NbTi2Si2 (P4/mbm) | PET-OMat-S (machine-learned potential) | unit cell volume (10 atoms) 155.8 Å³